With r²SCAN, we obtain for Eu₂H₃Br in P3̄m1, no. 164 an energy above the convex hull of 0.0 meV atom⁻¹, a cohesion energy of 3.24 eV/atom and a crystallographic density D_x of 6.36 g/cc.